We ran r²SCAN on SmRuAsO (P4/nmm) and found that its ⟨V_Bader⟩(Sm) is 16.4 Å3, its ⟨V_Bader⟩(Ru) is 17.9 Å3, its ⟨V_Bader⟩(As) is 20.8 Å3 and its ⟨V_Bader⟩(O) is 13.0 Å3.

We ran r²SCAN on AlY₉Ge₃S₂₁ (R3) and found that its ⟨V_Bader⟩(Y) is 14.6 Å3, its ⟨V_Bader⟩(Al) is 4.6 Å3, its ⟨V_Bader⟩(Ge) is 11.8 Å3 and its ⟨V_Bader⟩(S) is 26.5 Å3.